Simulation summary

compound	space group	system	method	remark	result
La8AgGa2	P-1	-	DFT (LDA)	-	density of electronic states g(E) within roughly 0.4 eV on either side of the Fermi level 1.052 states/eV per atom
Pt3Al	P4/mbm	Zn substituting for Al, 12.5% Zn	DFT (PBEsol)	doubtful: the k-mesh, or the interpolation on it, may be too coarse	density of electronic states g(E) within roughly 0.4 eV on either side of the Fermi level 0.561 states/eV per atom
tetragonal VWMoPd	P4/nmm, tetragonal	-	hybrid DFT (HSE06)	-	density of electronic states g(E) within roughly 0.4 eV on either side of the Fermi level 0.531 states/eV per atom
orthorhombic Cr$_2$B$_3$	Cmcm, orthorhombic	-	MS-B86bl	-	density of electronic states g(E) within roughly 0.4 eV on either side of the Fermi level 0.567 states/eV per atom
Mg3Y3Pt2Al	P31m	neutral Pt vacancy, 54-atom cell	HSEsol	-	density of electronic states g(E) within roughly 0.4 eV on either side of the Fermi level 0.585 states/eV per atom
Fe2B	I4/mcm	Mo substituting for Fe, 1 in 16	DFT (PBEsol)	-	density of electronic states g(E) within roughly 0.4 eV on either side of the Fermi level 0.883 states/eV per atom; spin polarization P close to the Fermi level -4.99 %; net magnetic moment of the simulation cell (spin only) 22.36 μ_B; maximum site-projected spin moment 1.888 μ_B
tetragonal Ba$_4$SrAu$_5$	P4/mmm, tetragonal	substitutional cadmium on the gold site (Cd$_\text{Au}$) (site 1 of 3), 10% Cd substitution	DFT (r2SCAN)	-	density of electronic states g(E) within roughly 0.4 eV on either side of the Fermi level 0.732 states/eV per atom
Y3Pd2Zn	P4/mmm	-	LDA (VWN)	-	density of electronic states g(E) within roughly 0.4 eV on either side of the Fermi level 0.719 states/eV per atom
orthorhombic Cr$_3$Rh$_{13}$	Amm2, orthorhombic	-	mBEEF	-	density of electronic states g(E) within roughly 0.4 eV on either side of the Fermi level 1.020 states/eV per atom; spin polarization P close to the Fermi level 12.74 %; maximum site-projected spin moment 2.686 μ_B
monoclinic CaIrB	C2/m, monoclinic	substitutional hafnium on the calcium site (Hf$_\text{Ca}$), 1 out of 12	DFT (PBEsol)	-	density of electronic states g(E) within roughly 0.4 eV on either side of the Fermi level 0.364 states/eV per atom
tetragonal LaYSe$_2$	P4/mmm, tetragonal	-	DFT (PBEsol)	-	density of electronic states g(E) within roughly 0.4 eV on either side of the Fermi level 0.520 states/eV per atom; Γ-point frequency of the computational cell's topmost phonon branch 210.8 cm⁻¹; enthalpy of mixing ΔH$_{mix}$ from the Fm-3m end members LaSe and YSe 37.87 meV/atom
Rh2CoBi	I4/mmm	spins up-up-down	DFT (PBEsol)	-	density of electronic states g(E) within roughly 0.4 eV on either side of the Fermi level 1.014 states/eV per atom; spin polarization P close to the Fermi level -12.70 %; maximum site-projected spin moment 1.640 μ_B; energy relative to the state initialized with parallel spins 66.83 meV per Co atom
orthorhombic Ru$_2$TaVO$_8$	Imm2, orthorhombic	biaxially strained by +2.4% in the (010) plane	BLYP	-	density of electronic states g(E) within roughly 0.4 eV on either side of the Fermi level 0.452 states/eV per atom
orthorhombic Pd$_5$Sn	Pmmn, orthorhombic	at the lattice parameters of Pd$_5$Al	DFT (PBEsol)	-	density of electronic states g(E) within roughly 0.4 eV on either side of the Fermi level 0.690 states/eV per atom; modulus of rigidity (Hill average) 69.72 GPa; Hill Young's modulus E$_H$ 192.0 GPa; ν$_H$ 0.377; longitudinal acoustic velocity (polycrystalline average) 5.301 km s⁻¹; polycrystalline shear wave velocity 2.356 km s⁻¹
orthorhombic Sr$_2$LiAgIn$_4$Sn$_2$	Amm2, orthorhombic	(1,1) superlattice	vdW-DF-cx	-	density of electronic states g(E) within roughly 0.4 eV on either side of the Fermi level 0.252 states/eV per atom
monoclinic Rh$_3$PtGa$_2$	P2/m, monoclinic	-	OFR2	-	density of electronic states g(E) within roughly 0.4 eV on either side of the Fermi level 0.707 states/eV per atom
rhombohedral MgTi$_2$C	R-3m, rhombohedral	neutral magnesium on the titanium site (Mg$_\text{Ti}$), supercell of 28 atoms	DFT (PBEsol)	-	density of electronic states g(E) within roughly 0.4 eV on either side of the Fermi level 0.576 states/eV per atom
Ti6GeSb	C2/m	2 + 2 superlattice	DFT (r2SCAN)	-	density of electronic states g(E) within roughly 0.4 eV on either side of the Fermi level 0.928 states/eV per atom
CoPt2Ni9	P-3m1	+0.5% biaxial strain in the (0001) plane	hybrid DFT (HSE06)	-	density of electronic states g(E) within roughly 0.4 eV on either side of the Fermi level 0.298 states/eV per atom; spin polarization P close to the Fermi level -39.24 %; maximum site-projected spin moment 2.096 μ_B
TiNbC	P3m1	1 + 1 superlattice	optB88-vdW	-	density of electronic states g(E) within roughly 0.4 eV on either side of the Fermi level 0.801 states/eV per atom
cubic Zr$_{16}$Zn$_{15}$Cu	Fm-3m, cubic	-	hybrid DFT (HSE06)	-	density of electronic states g(E) within roughly 0.4 eV on either side of the Fermi level 0.369 states/eV per atom
trigonal Ni$_7$SnAl$_4$	P-3m1, trigonal	-	DFT (r2SCAN)	-	density of electronic states g(E) within roughly 0.4 eV on either side of the Fermi level 0.524 states/eV per atom
hexagonal ScPt$_2$Sn	P6$_3$/mmc, hexagonal	-	optB86b-vdW	-	density of electronic states g(E) within roughly 0.4 eV on either side of the Fermi level 0.431 states/eV per atom
Nb10Pb7	P-31m	-2.4% biaxial strain in the (0001) plane, other dimensions held	r2SCAN+SOC	-	density of electronic states g(E) within roughly 0.4 eV on either side of the Fermi level 0.594 states/eV per atom; strain energy 23.71 meV/atom; average in-plane normal stress (+ tensile, − compressive) -8.002 GPa
orthorhombic Ti$_2$WPd	Immm, orthorhombic	-	DFT (LDA)	-	density of electronic states g(E) within roughly 0.4 eV on either side of the Fermi level 0.604 states/eV per atom
orthorhombic vanadium monoboride (VB)	Pnma, orthorhombic	-	LAK	-	density of electronic states g(E) within roughly 0.4 eV on either side of the Fermi level 0.273 states/eV per atom
La2Ni3Zn5	P-4m2	neutral Ni vacancy (5-fold site), 30-atom cell	hybrid DFT (HSE06)	-	density of electronic states g(E) within roughly 0.4 eV on either side of the Fermi level 0.451 states/eV per atom
monoclinic Ti$_4$NbNi$_3$Ge$_4$	Pm, monoclinic	neutral nickel on the titanium site (Ni$_\text{Ti}$) (next to 5 Ge), supercell of 24 atoms	r2SCAN+rVV10	-	density of electronic states g(E) within roughly 0.4 eV on either side of the Fermi level 0.696 states/eV per atom
rhombohedral zirconium(IV) selenide (ZrSe$_2$)	R3m, rhombohedral	-	TM	-	density of electronic states g(E) within roughly 0.4 eV on either side of the Fermi level 0.520 states/eV per atom
Hf3Zr3Ru4Ir2	P4/mmm	1 + 1 superlattice	HSE12s	-	density of electronic states g(E) within roughly 0.4 eV on either side of the Fermi level 0.377 states/eV per atom
tetragonal MgGa$_2$	I4/mmm, tetragonal	substitutional indium on the magnesium site (In$_\text{Mg}$), 1 out of 9	r2SCAN-L	-	density of electronic states g(E) within roughly 0.4 eV on either side of the Fermi level 0.395 states/eV per atom
tetragonal ZrTiPd$_{14}$	P4/mmm, tetragonal	neutral palladium vacancy (V$_\text{Pd}$) (site 4 of 5), supercell of 32 atoms	r2SCAN-L	-	density of electronic states g(E) within roughly 0.4 eV on either side of the Fermi level 0.908 states/eV per atom